Computed values

Q: What does r2SCAN give for MgCuSi (space group P4/nmm)?
A: The light transmittance τ_v of a 10 nm layer is 58 %, the spectral width of the hyperbolic regime is 0.00 eV and the mean interband ε″ (800–2500 nm) is 18.

Q: What does r2SCAN+rVV10 give for LuHCl (space group R-3m)?
A: The light transmittance τ_v of a 10 nm layer is 54 %, the spectral width of the hyperbolic regime is 0.30 eV and the mean interband ε″ (800–2500 nm) is 4.6.

Q: What does r2SCAN give for Y4ScS5 (space group I4/mmm)?
A: The light transmittance τ_v of a 10 nm layer is 77 %, the spectral width of the hyperbolic regime is 0.00 eV and the mean interband ε″ (800–2500 nm) is 3.1.

Task: estimate the r2SCAN result for ZnSc3N2 (space group P63/mmc).
Answer: light transmittance τ_v of a 10 nm layer 55 %, spectral width of the hyperbolic regime 0.00 eV and mean interband ε″ (800–2500 nm) 23

Task: estimate the r2SCAN result for Sc2Hf3TiN6 (space group C2/m).
Answer: light transmittance τ_v of a 10 nm layer 75 %, spectral width of the hyperbolic regime 0.00 eV and mean interband ε″ (800–2500 nm) 35

Q: What does r2SCAN give for ordered Sr0.5Ca1.5Au (space group Pmc21)?
A: The light transmittance τ_v of a 10 nm layer is 44 %, the spectral width of the hyperbolic regime is 0.00 eV and the mean interband ε″ (800–2500 nm) is 30.